DFT results

Within r²SCAN and r²SCAN+rVV10, elpasolite YLiCs$_{2}$Cl$_{6}$ (space group Fm-3m) is found to have a high-frequency dielectric constant of 2.87, a lattice contribution to the static dielectric constant of 5.48, a RI of 1.69, a refractive index anisotropy (Δn) of 0.000, a sub-bandgap reflectance of 0.066 and an electronic part of the polarisability (α$_{el}$) of 25.6 Å³ per formula unit. Experimentally, it has a refractive index of 1.81 (at 305 nm).
β-Cu$_{2}$P$_{2}$O$_{7}$ (space group C2/m) was studied in DFT-HSE06, where its high-frequency dielectric constant equals 3.10, its RI equals 1.76, its refractive index anisotropy (Δn) equals 0.153, its sub-bandgap reflectance equals 0.076 and its electronic part of the polarisability (α$_{el}$) equals 11.9 Å³ per formula unit.
V$_{3}$NbO$_{8}$ (space group Cm) was studied in r²SCAN+U and HSE06, where its high-frequency dielectric constant equals 5.03, its lattice contribution to the static dielectric constant equals 10.5, its RI equals 2.24, its refractive index anisotropy (Δn) equals 0.154, its sub-bandgap reflectance equals 0.147 and its electronic part of the polarisability (α$_{el}$) equals 20.0 Å³ per formula unit.
rhombohedral perovskite AlPrO$_{3}$ was studied in HSE06+D3, where its high-frequency dielectric constant equals 4.13.
InPb$_{2}$I$_{5}$ (space group I4/mcm) was studied in r²SCAN and r²SCAN+rVV10, where its high-frequency dielectric constant equals 7.40, its RI equals 2.72, its refractive index anisotropy (Δn) equals 0.172, its sub-bandgap reflectance equals 0.214, its electronic part of the polarisability (α$_{el}$) equals 48.1 Å³ per formula unit and its highest polar longitudinal optical phonon frequency equals 120 cm^-1.
Within r²SCAN+rVV10 and HSE06, K2TcCl6 (space group Fm-3m) (remark: has imaginary modes) is found to have a high-frequency dielectric constant of 3.19, a RI of 1.79, a refractive index anisotropy (Δn) of 0.000, a sub-bandgap reflectance of 0.080, an electronic part of the polarisability (α$_{el}$) of 23.1 Å³ per formula unit and a highest polar longitudinal optical phonon frequency of 366 cm^-1.
Co$_{3}$Mg$_{2}$CuO$_{8}$ (space group R3m) was studied in DFT-HSE06, where its high-frequency dielectric constant equals 10.2, its RI equals 3.20, its refractive index anisotropy (Δn) equals 1.273, its sub-bandgap reflectance equals 0.274 and its electronic part of the polarisability (α$_{el}$) equals 24.2 Å³ per formula unit.
SmAsO$_{4}$ (space group I4$_{1}$/a) was studied in DFT-HSE06, where its high-frequency dielectric constant equals 3.55, its RI equals 1.89, its refractive index anisotropy (Δn) equals 0.029, its sub-bandgap reflectance equals 0.094 and its electronic part of the polarisability (α$_{el}$) equals 8.09 Å³ per formula unit.